Compound & Symmetry & System & Method & Result \\
\hline
Ag$_{2}$CuLa & C2/c, #15 & - & r2SCAN & optical dielectric constant (real part, 633 nm) -1.3; imaginary permittivity ε″ at 633 nm 16 \\
rhombohedral IrF$_{3}$ (0001) with a rhombohedral CdCl$_{2}$ (0001) overlayer & - & - & r2SCAN+rVV10 & shortest nearest-neighbour distance across the interface 2.13 Å; interface dipole potential step ΔV -1.21 eV \\
ZnGa12Al7 & R-3 & - & r2SCAN & ρλ along the worst axis 11.6 ×10⁻¹⁶ Ω m² \\
PdSe$_{2}$Sn (11$\bar{2}$0) & R$\bar{3}$m, #166 & 3.9 Å thin film & PBEsol+DMFT & largest local d moment surviving at long times in the paramagnet 0.098 μ_B; max. d-shell μ$_{inst}$ 0.851 μ_B; quasiparticle mass renormalization 1.103 \\